Simulation summary

- Cu2GeSeS2 [Cc]: GGA-PBEsol unit cell volume 454.4 Å³, number of atoms in the cell 24, volume per atom 18.93 Å³